DFT results

r²SCAN predicts that YPtAu2 in #139 has an energy above hull of 48 meV/atom, a cohesive energy of 4.98 eV/atom, a states at Fermi level of 0.35 per eV per atom, an unenhanced Sommerfeld coefficient of 3.28 mJ/(mol K²), a density of 15 g/cm³ and a formation energy with spin-orbit coupling of -0.805 eV/atom.

r²SCAN predicts that Sc2Rh5ZnSi2 in #127 has an energy above hull of 0.0 meV/atom, a cohesive energy of 5.59 eV/atom, a states at Fermi level of 0.18 per eV per atom, an unenhanced Sommerfeld coefficient of 4.2 mJ/(mol K²) and a density of 8.11 g/cm³.

r²SCAN gives U20Si16C3 in #191 an energy above hull of 3 meV/atom, a cohesive energy of 5.69 eV/atom, a states at Fermi level of 1.06 per eV per atom, an unenhanced Sommerfeld coefficient of 97.5 mJ/(mol K²), a density of 11.16 g/cm³ and a formation energy with spin-orbit coupling of -0.416 eV/atom.

r²SCAN gives ScZrNi10 in Pmmm an energy above hull of 22 meV/atom, a cohesive energy of 4.95 eV/atom, a states at Fermi level of 0.72 per eV per atom, an unenhanced Sommerfeld coefficient of 20.3 mJ/(mol K²) and a density of 8.01 g/cm³.

r²SCAN predicts that Y2CuGa2 in #127 has an energy above hull of 126 meV/atom, a cohesive energy of 4.09 eV/atom, a states at Fermi level of 0.62 per eV per atom, an unenhanced Sommerfeld coefficient of 7.30 mJ/(mol K²) and a density of 6.06 g/cm³.

r²SCAN gives Sr2Ag4In3Sn in #115 an energy above hull of 53 meV/atom, a cohesive energy of 2.88 eV/atom, a states at Fermi level of 0.44 per eV per atom, an unenhanced Sommerfeld coefficient of 10.3 mJ/(mol K²), a density of 6.95 g/cm³ and a formation energy with spin-orbit coupling of -0.333 eV/atom.

r²SCAN predicts that EuGaSn in #194 has an energy above hull of 0.0 meV/atom, a cohesive energy of 3.43 eV/atom, a states at Fermi level of 0.22 per eV per atom, an unenhanced Sommerfeld coefficient of 1.59 mJ/(mol K²), a density of 7.04 g/cm³ and a formation energy with spin-orbit coupling of -0.677 eV/atom.

r²SCAN gives LaMg4Rh2 in #136 an energy above hull of 16 meV/atom, a cohesive energy of 3.54 eV/atom, a states at Fermi level of 0.36 per eV per atom, an unenhanced Sommerfeld coefficient of 5.95 mJ/(mol K²) and a density of 5.11 g/cm³.

r²SCAN predicts that Ti4Ag3 in I4/mmm has an energy above hull of 1 meV/atom, a cohesive energy of 3.96 eV/atom, a states at Fermi level of 0.51 per eV per atom, an unenhanced Sommerfeld coefficient of 8.47 mJ/(mol K²) and a density of 7.14 g/cm³.

r²SCAN gives Si64Se in P-43m an energy above hull of 96 meV/atom, a cohesive energy of 4.55 eV/atom, a states at Fermi level of 0.10 per eV per atom, an unenhanced Sommerfeld coefficient of 16.2 mJ/(mol K²) and a density of 2.38 g/cm³.

r²SCAN predicts that Co3S4 in C2/m has an energy above hull of 67 meV/atom, a cohesive energy of 4.19 eV/atom, a states at Fermi level of 0.21 per eV per atom, an unenhanced Sommerfeld coefficient of 3.43 mJ/(mol K²) and a density of 5.32 g/cm³. As measured, Co3S4 (linnaeite, Fd-3m) has a density of 4.8 g/cm³.

r²SCAN predicts that La3Ir2Pd2Ge4 in Immm has an energy above hull of 0.0 meV/atom, a cohesive energy of 5.50 eV/atom, a states at Fermi level of 0.57 per eV per atom, an unenhanced Sommerfeld coefficient of 14.7 mJ/(mol K²), a density of 9.44 g/cm³ and a formation energy with spin-orbit coupling of -0.969 eV/atom.

r²SCAN predicts that LaPt2GaSi in P4/nmm has an energy above hull of 0.0 meV/atom, a cohesive energy of 5.71 eV/atom, a states at Fermi level of 0.52 per eV per atom, an unenhanced Sommerfeld coefficient of 6.20 mJ/(mol K²), a density of 11.05 g/cm³ and a formation energy with spin-orbit coupling of -1.140 eV/atom.

r²SCAN predicts that BaPt2In2 in C2/c has an energy above hull of 9 meV/atom, a cohesive energy of 4.42 eV/atom, a states at Fermi level of 0.49 per eV per atom, an unenhanced Sommerfeld coefficient of 5.70 mJ/(mol K²), a density of 9.75 g/cm³ and a formation energy with spin-orbit coupling of -0.754 eV/atom.

r²SCAN gives Nb3C2 in #70 an energy above hull of 21 meV/atom, a cohesive energy of 7.54 eV/atom, a states at Fermi level of 0.54 per eV per atom, an unenhanced Sommerfeld coefficient of 6.35 mJ/(mol K²) and a density of 7.66 g/cm³.

r²SCAN gives CaMnFeGe2 in #119 an energy above hull of 54 meV/atom, a cohesive energy of 3.93 eV/atom, a states at Fermi level of 0.24 per eV per atom, an unenhanced Sommerfeld coefficient of 2.85 mJ/(mol K²) and a density of 5.47 g/cm³.

r²SCAN gives hexagonal perovskite NaBa3Ru2O9 an energy above hull of 0.0 meV/atom, a cohesive energy of 5.14 eV/atom, a states at Fermi level of 0.31 per eV per atom, an unenhanced Sommerfeld coefficient of 10.8 mJ/(mol K²) and a density of 6.01 g/cm³.

r²SCAN predicts that RhAs in #129 has an energy above hull of 137 meV/atom, a cohesive energy of 4.57 eV/atom, a states at Fermi level of 0.25 per eV per atom, an unenhanced Sommerfeld coefficient of 1.18 mJ/(mol K²) and a density of 9.65 g/cm³. In the lab, RhAs (cherepanovite, Pnma) shows a density of 9.72 g/cm³.

r²SCAN predicts that NpAl3 in Pm-3m has an energy above hull of 30 meV/atom, a cohesive energy of 4.13 eV/atom, a states at Fermi level of 0.48 per eV per atom, an unenhanced Sommerfeld coefficient of 4.48 mJ/(mol K²), a density of 6.80 g/cm³ and a formation energy with spin-orbit coupling of -0.344 eV/atom. In the lab, NpAl3 (Pm-3m) shows a density of 6.817 g/cm³ (X-ray density).

r²SCAN gives SrCa2Pd6Pt3 in #166 an energy above hull of 66 meV/atom, a cohesive energy of 4.59 eV/atom, a states at Fermi level of 0.69 per eV per atom, an unenhanced Sommerfeld coefficient of 19.4 mJ/(mol K²), a density of 10.34 g/cm³ and a formation energy with spin-orbit coupling of -0.609 eV/atom.

r2SCAN+rVV10 predicts that SiTe3 in Pnma has an energy above hull of 73 meV/atom, a cohesive energy of 3.07 eV/atom, a states at Fermi level of 0.07 per eV per atom, an unenhanced Sommerfeld coefficient of 0.64 mJ/(mol K²), a density of 5.12 g/cm³ and a formation energy with spin-orbit coupling of 0.014 eV/atom.

r²SCAN gives Ba2SrAg3 in P4/mmm an energy above hull of 49 meV/atom, a cohesive energy of 2.64 eV/atom, a states at Fermi level of 0.92 per eV per atom, an unenhanced Sommerfeld coefficient of 12.96 mJ/(mol K²) and a density of 5.84 g/cm³.

r2SCAN+rVV10 gives Sr2AgAuBi2 in #187 an energy above hull of 1 meV/atom, a cohesive energy of 3.43 eV/atom, a states at Fermi level of 0.04 per eV per atom, an unenhanced Sommerfeld coefficient of 0.54 mJ/(mol K²), a density of 8.45 g/cm³ and a formation energy with spin-orbit coupling of -0.750 eV/atom.

r²SCAN predicts that CaPdPtGa5 in Imm2 has an energy above hull of 58 meV/atom, a cohesive energy of 3.86 eV/atom, a states at Fermi level of 0.25 per eV per atom, an unenhanced Sommerfeld coefficient of 4.80 mJ/(mol K²), a density of 7.92 g/cm³ and a formation energy with spin-orbit coupling of -0.594 eV/atom.